Computed values

crystal, space group, case, theory, remark, result
PbIBr2, C2/m, -, G0W0@r2SCAN (with r2SCAN's spin-orbit coupling added), -, calculated G0W0+SOC direct band gap 3.22 eV; lowest direct bandgap relative to the fundamental bandgap (one-shot GW with spin-orbit interaction) 0.07 eV
VCu3Se3S, No. 160, (02-21) facet, r²SCAN, may be polar, surface formation energy 0.62 J m⁻²
orthorhombic Sr2Si, -, -, r2SCAN+rVV10, another defect is cheaper, lowest antisite pair formation energy 4.43 eV
In2Au, No. 225, "(311) facet, 5.9 Å thin film", r²SCAN, -, surface formation energy 0.81 J m⁻²
HfVO4, C2/m, +0.8% biaxial strain in the (001) plane, r²SCAN, -, maximum local spin moment 1.013 μB; total energy per atom referenced to zero strain 1.437 meV atom⁻¹; mean in-plane stress (negative in compression) 2.522 GPa
Ga4CuPt2Ba, No. 166, -, r²SCAN, -, barium 5p occupation number per atom 5.9; normalized first moment of the occupied Ba 5p projected density of states about E_F -13.81 eV; platinum 5d occupation number per atom 9.0; normalized first moment of the occupied Pt 5d projected density of states about E_F -3.84 eV; copper 3d occupation number per atom 9.7; normalized first moment of the occupied Cu 3d projected density of states about E_F -3.58 eV
Zn6Ni6Ce, No. 71, -, r²SCAN, -, calculated electronic band gap 0.00 eV
CeSrNa2O4, No. 10, -, r2SCAN shifted to the HSE06 gap, -, "direct absorption onset at α = 1 μm⁻¹ 4.40 eV; calculated onset–gap separation (E_onset − E_gap) 0.29 eV; direct absorption onset at α = 10 μm⁻¹ 4.83 eV; linear absorption coefficient (direct transitions, 589 nm) 0.00 per μm; ideal solar cell efficiency for a 0.5 μm thick absorber with direct absorption only 0.0 %"
B4PAsSb2, Amm2, -0.75% biaxial strain in the (010) plane, PBEsol, -, "lowest optical-branch frequency at the BZ center (negative for an imaginary mode) 94.63 cm^-1; orientation-averaged phonon thermal conductivity at room temperature 173.4 W/m·K; mean phonon thermal conductivity κ_ph at room temperature, excluding phonon-isotope scattering 208.3 W/m·K"
TeSeO4, No. 29, -, r2SCAN+rVV10, -, shear modulus μ 21 GPa; Young's modulus E 52 GPa
amorphous Si0.56Mg0.44O0.99N0.38, -, -, r²SCAN, a learned potential made the glass, calculated E_g including tail states 3.233 eV
PtNiCo2Ca4N4, No. 69, -, OFR2, -, calculated electronic band gap 0.00 eV
"interface of AlGaN (Al content 62.5%) with AlGaN (Al content 93.75%), (10−10) orientation, at the in-plane lattice constant of Al0.9375Ga0.0625N", -, -, HSE06+SOC, -, conduction band offset of Al0.9375Ga0.0625N with respect to Al0.625Ga0.375N 0.427 eV; calculated band gap of Al0.625Ga0.375N 4.694 eV; calculated band gap of Al0.9375Ga0.0625N 5.442 eV
FeSi2O6, No. 15, -, r2SCAN+U+rVV10, -, a-axis hole effective mass 3.7 mₑ; hole effective mass along b 7.6 mₑ
WYSrBaO6, No. 3, -, r2SCAN+U, -, electron density-of-states effective mass 1.2 mₑ; N_c at room temperature 3.4e+19 cm⁻³; energy separation to the next conduction band of the same spin 0.02 eV; exchange splitting between the conduction band minima of the two spin channels 0.43 eV; m_h* 3.8 mₑ; valence-band density-of-states effective mass 4.8 mₑ
Bi2CaO4, No. 12, "(001) facet, 18.3 Å thin film", OFR2, -, calculated E_g^dir 2.165 eV
inverse Heusler GaMnFe2, -, -, r²SCAN, -, K_0 153 GPa
RbLi2AsBr6, R-3, -, PBEsol, -, lowest optical-branch frequency at the BZ center (negative for an imaginary mode) 41.11 cm^-1; ⟨ε_∞⟩ 3.589; polarization-averaged long-wavelength refractive index 1.895; n_e − n_o -0.282
SrAg2C2O6, No. 147, -, r2SCAN+rVV10, -, average Ag Bader charge 0.68 e; average Sr Bader charge 1.68 e; average C Bader charge 2.33 e; average O Bader charge -1.29 e
DyO2H2Cl, No. 11, -, r2SCAN+rVV10, -, elastic stiffness constant C11 114 GPa; elastic stiffness constant C12 53.6 GPa; elastic stiffness constant C13 18.4 GPa; elastic stiffness constant C22 165 GPa; elastic stiffness constant C23 51.8 GPa; elastic stiffness constant C33 102 GPa
MgCu2TiS4, I-4, -, PET-OMat-S+D3(BJ) (machine-learned potential), -, K_0 81 GPa
CrMnCuO4, No. 74, "(011) facet, top layer Cu, then 3 O", r²SCAN, -, work function 5.86 eV
PdIrLaCa, No. 216, -, r²SCAN, -, Ca 3d partial density of states at the Fermi level per eV per Ca atom 0.11; La 5d partial density of states at the Fermi level per eV per La atom 0.19; La 4f partial density of states at the Fermi level per eV per La atom 0.022; Ir 5d partial density of states at the Fermi level per eV per Ir atom 0.20; Pd 4d partial density of states at the Fermi level per eV per Pd atom 0.080
alpha-TiCl3, -, -, HSE06, -, net spin moment 0.25 Bohr magnetons per atom
CrZrB2, No. 38, -, r²SCAN, -, Cr quadrupolar coupling constant C_Q (absolute value) 7.65 MHz; highest NQR transition frequency for Cr 3.88 MHz
ordered Hf0.5Zr0.5O2, No. 4, "O_i defect, growth conditions most conducive to defect formation", r2SCAN with HSE06 band edges, -, energy of formation for net charge +2 with the electron chemical potential at the VBM 1.08 eV; energy of formation for net charge +1 with the electron chemical potential at the VBM 1.87 eV; energy of formation for net charge 0 with the electron chemical potential at the VBM 2.67 eV; energy of formation for net charge -2 with the electron chemical potential at the VBM 7.07 eV
GaMg2AgO4, No. 121, +3.38% shear deformation between [001] and [100], PBEsol, without LO-TO splitting, highest optical phonon frequency at Γ 630 cm^-1
MgMnB4, Pbam, -, r²SCAN, -, V/N 8.7 Å³/atom
GaIrFe2, No. 216, (331) facet, r2SCAN+rVV10, -, surface formation energy 2.31 J m⁻²
Ni2Nb3, No. 139, "(110) facet, 9.0 Å thin film", rev-vdW-DF2, -, calculated electronic band gap 0.00 eV
Be2GeSiP4, No. 82, 300 K, r²SCAN, -, 50% thermal conductivity accumulation frequency at 100 nm grain size 124 cm^-1; 90% thermal conductivity accumulation frequency at 100 nm grain size 268 cm^-1
GaPt2Ti, No. 194, -, MS0, -, V/N 15.7 Å³/atom